DFT results

[r2SCAN+rVV10] MoxRu1−xS2 (x = 0.85) in R3m, no. 160, random-alloy phase: formation energy = -0.9 eV per atom
[DFT (r2SCAN)] Cu2VO5 in P2_1/c, no. 14: formation energy = -1.5 eV per atom
[DFT (r2SCAN)] Hg4SSe2Te in Pmm2, no. 25: formation energy = -0.2 eV per atom
[DFT-PBEsol] NbFeNi2 in P4/mmm, no. 123: formation energy = -0.2 eV per atom
[DFT (r2SCAN)] Pd8Ge2Bi in C2/m, no. 12: formation energy = -0.4 eV per atom
[DFT (r2SCAN)] UPd5Al2 in I4/mmm: formation energy = -0.8 eV per atom
[DFT (r2SCAN)] YZr2N3 in P-3m1, no. 164: formation energy = -2.0 eV per atom
[DFT (r2SCAN)] Mn5Fe2H12 in R3: formation energy = 0.0 eV per atom
[r2SCAN+rVV10] Ta2VS6 in Cm, no. 8: formation energy = -1.2 eV per atom
[r2SCAN+U] Gd2VO5 in Cm, no. 8: formation energy = -3.1 eV per atom
[optB88-vdW] In2Ga3N5 in I-4m2, no. 119 (remark: doubtful: it includes the strain energy of another functional's geometry): formation energy = -0.3 eV per atom
[r2SCAN+rVV10] Tl5Nb2S4Cl9 in Immm, no. 71: formation energy = -1.3 eV per atom